Calculated properties

Calculations on substitutional silver paired with a hydrogen interstitial (Ag_Si–H_i) in diamond cubic Si with DFT-HSE06 yield a pairing energy for Fermi level at the valence band maximum (isolated defects minus complex) of 0.75 eV, a pairing energy for Fermi level in the middle of the gap (isolated defects minus complex) of 1.28 eV, a pairing energy for Fermi level at the conduction band minimum (isolated defects minus complex) of 1.18 eV and a pairing energy for neutral defects (isolated defects minus complex) of 1.66 eV.